Calculated properties

Crystal & Space group & Functional & Result \\
\hline
ScTiW2C3 & Cm & r2SCAN & E_above_hull 53 meV atom⁻¹; cohesive energy per atom 7.30 eV/atom; DOS at E$_F$ 0.38 per eV per atom; bare electronic specific heat coefficient γ 6.23 mJ/(mol K²); density 9.81 g/cc; ΔE$_f$ with SOC -0.507 eV/atom \\
tetragonal MoAl$_8$ & I4/mmm & PBEsol+DMFT & Sommerfeld coefficient 12.798 mJ/(mol K²) \\
tetragonal Sc$_2$NiGa & P4/mmm & PBEsol+DMFT & Sommerfeld coefficient 6.624 mJ/(mol K²) \\
orthorhombic SrY$_3$Se$_4$ & Cmmm & r²SCAN+rVV10 & E_above_hull 31 meV atom⁻¹; cohesive energy per atom 5.32 eV/atom; DOS at E$_F$ 0.43 per eV per atom; bare electronic specific heat coefficient γ 8.16 mJ/(mol K²); density 5.58 g/cc \\
cubic InRh$_4$Se$_8$ & F$\bar{4}$3m & r2SCAN & E_above_hull 21 meV atom⁻¹; cohesive energy per atom 3.94 eV/atom; DOS at E$_F$ 0.94 per eV per atom; bare electronic specific heat coefficient γ 28.9 mJ/(mol K²); density 6.45 g/cc \\
orthorhombic KRbCo$_4$Se$_4$ & Cmmm & PBEsol+DMFT & Sommerfeld coefficient 79.01 mJ/(mol K²) \\
Ba3Fe2ZrO9 & P-3m1 & r²SCAN+U & E_above_hull 41 meV atom⁻¹; DOS at E$_F$ 0.08 per eV per atom; bare electronic specific heat coefficient γ 2.9 mJ/(mol K²); density 6.38 g/cc \\
cubic MgCu$_2$Al & Fm$\bar{3}$m & r2SCAN & E_above_hull 53 meV atom⁻¹; cohesive energy per atom 3.46 eV/atom; DOS at E$_F$ 0.22 per eV per atom; bare electronic specific heat coefficient γ 2.04 mJ/(mol K²); density 5.37 g/cc \\